Calculations on K2NiF4-type K2FeF4 with r2SCAN+U yield a vibrational entropy (50 K) of 23.1 J/(mol K), a vibrational entropy (100 K) of 74.9 J/(mol K), a vibrational entropy (200 K) of 161.7 J/(mol K), a vibrational entropy (298 K) of 222.6 J/(mol K), a vibrational entropy (600 K) of 338.1 J/(mol K) and a vibrational entropy (1000 K) of 426.3 J/(mol K).